Computed values

Within DFT-r2SCAN, SrB4S7 (Pmn21) is found to have a NLO coefficient d_powder of 7.86 pm/V, a max. d_SHG (all polarizations parallel) of 17.1 pm/V and a Miller coefficient of 0.066 pm/V.
Within DFT-r2SCAN, Au2BaSiSe3S (No. 1) is found to have a NLO coefficient d_powder of 9.72 pm/V, a max. d_SHG (all polarizations parallel) of 16.6 pm/V and a Miller coefficient of 0.055 pm/V.
BiAgSeS (No. 186) was studied in DFT-r2SCAN, where its NLO coefficient d_powder equals 89.2 pm/V, its max. d_SHG (all polarizations parallel) equals 103 pm/V and its Miller coefficient equals 0.055 pm/V.
MgS (R3m) was studied in DFT-r2SCAN, where its NLO coefficient d_powder equals 0.70 pm/V, its max. d_SHG (all polarizations parallel) equals 1.00 pm/V and its Miller coefficient equals 0.033 pm/V.
CdC2O4·3H2O (No. 2) was studied in r²SCAN+rVV10, where its NLO coefficient d_powder equals 0.00 pm/V and its max. d_SHG (all polarizations parallel) equals 0.00 pm/V.
Dy3TaO7 (C2221) was studied in DFT-r2SCAN, where its NLO coefficient d_powder equals 0.15 pm/V, its max. d_SHG (all polarizations parallel) equals 0.21 pm/V and its Miller coefficient equals 0.005 pm/V.
C4H7KO6 (No. 9) was studied in DFT-r2SCAN, where its NLO coefficient d_powder equals 0.59 pm/V, its max. d_SHG (all polarizations parallel) equals 1.22 pm/V and its Miller coefficient equals 0.243 pm/V.
Within DFT-r2SCAN, tetragonal Na3SbS4 is found to have a NLO coefficient d_powder of 11.9 pm/V, a max. d_SHG (all polarizations parallel) of 16.3 pm/V and a Miller coefficient of 0.339 pm/V.
Within DFT-r2SCAN, stannite CdCu2GeS4 is found to have a NLO coefficient d_powder of 41.3 pm/V, a max. d_SHG (all polarizations parallel) of 56.4 pm/V and a Miller coefficient of 0.113 pm/V.
Zr3LaF15 (No. 160) was studied in DFT-r2SCAN, where its NLO coefficient d_powder equals 0.24 pm/V, its max. d_SHG (all polarizations parallel) equals 0.35 pm/V and its Miller coefficient equals 0.081 pm/V.
Within DFT-r2SCAN, Bi2Sr4O (No. 107) is found to have a NLO coefficient d_powder of 8.32 pm/V, a max. d_SHG (all polarizations parallel) of 9.27 pm/V and a Miller coefficient of 0.023 pm/V.
CuYSeS (No. 156) was studied in DFT-r2SCAN, where its NLO coefficient d_powder equals 24.0 pm/V, its max. d_SHG (all polarizations parallel) equals 54.0 pm/V and its Miller coefficient equals 0.067 pm/V.